DFT results

Compound  Space group  Case  measured  Theory  Result
KNa2MnS4  I-42m, no. 121  -  -  r²SCAN+rVV10  energy above the convex hull 127 meV/atom; cohesive energy 3.36 eV atom⁻¹; crystallographic density D_x 2.26 g/cc
Ne  P63/mmc  at 8 GPa  Ne (solid, Fm-3m) at ambient pressure: exciton binding energy = 4.12 eV (n=1 bulk exciton, J=1/2, gap minus n=1 energy)  HSE06+BSE  E_b (lowest direct exciton) 3.283 eV; lowest bright exciton energy 12.70 eV; refractive index at 589 nm including excitonic effects 1.219
LaYRu2Si2  P4mm, no. 99  -  -  DFT (r2SCAN)  per-atom electron population of the occupied La(5d) states 2.3; occupied La 5d band center relative to the Fermi level -1.98 eV; per-atom electron population of the occupied La(4f) states 0.2; occupied La 4f band center relative to the Fermi level -1.63 eV; per-atom electron population of the occupied Y(4d) states 1.9; occupied Y 4d band center relative to the Fermi level -2.26 eV
NiAs-type IrSn  -  -  -  DFT (r2SCAN)  B_0 173 GPa